- Ba3In4Bi2 [C2/m]: r2SCAN+rVV10 α$_{s}$ (opaque sample) 50 %, visible light transmittance of a 10 nm film 21 %, hyperbolic spectral bandwidth Δ(ħω) 0.00 eV, absorptive part ε$_{2}$ of the interband dielectric function averaged from 800 to 2500 nm 19
- Br7 Cs2 Mg2 Tl1 [I4/mmm]: r2SCAN+rVV10 conduction-band effective mass parallel to the ab plane 0.35 m₀, conduction-band effective mass along c 1.4 m₀